Computed values

Sr2BiGaS5 (Cmc2_1) by r²SCAN+rVV10 → CBM effective mass 0.34 m_e
Ba2LuNpO6 (Fm-3m) by r²SCAN → CBM effective mass 26.00 m_e
LiSc2BiO6 (R3), -0.75% biaxial strain in the (0001) plane by PBEsol → CBM effective mass 0.72 m_e
Zn2OCl2 (Fddd) by HSE06 → CBM effective mass 0.32 m_e